DFT results

r2SCAN predicts that InAu<sub>8</sub>Ag<sub>2</sub> [#12] has a worst-axis ρ<sub>0λ</sub> of 13.7 ×10⁻¹⁶ Ω m². r2SCAN+rVV10 gives La<sub>8</sub>Sb<sub>4</sub>AsTe<sub>3</sub> [#166] a worst-axis ρ<sub>0λ</sub> of 26.5 ×10⁻¹⁶ Ω m². r2SCAN+rVV10 predicts that RhBa<sub>5</sub>P [#11] has a worst-axis ρ<sub>0λ</sub> of 737 ×10⁻¹⁶ Ω m². r2SCAN+rVV10 predicts that BaSrNi3 [P3m1] has a worst-axis ρ<sub>0λ</sub> of 42.2 ×10⁻¹⁶ Ω m² and a spin polarization P of the electric current of -4 %.